Calculated properties

Within r²SCAN, GaHfRh4Zn2 (space group P4/mmm) is found to have a DOS at the Fermi level (SOC included) of 0.20 per eV per atom.
Mg_In in GaInS3 (space group Cmc21) was studied in HSE, where its (1+/1-) level relative to the valence band maximum equals 0.71 eV and its (1+/1-) level's depth below the conduction band minimum equals 2.06 eV.
PbCu4(AsO4)3 (space group P-1) was studied in r²SCAN, where its total spin magnetization with SOC equals 1.99 μB per formula unit.
Within HSE06 with spin-orbit coupling, As3Ga5Se3 (space group Pmm2) is found to have a calculated energy gap of 1.45 eV. In experiments on Ga2.5As1.5Se1.5 (alloy, sphalerite, F-43m), the band gap is 1.6 eV (conductivity and Hall vs temperature).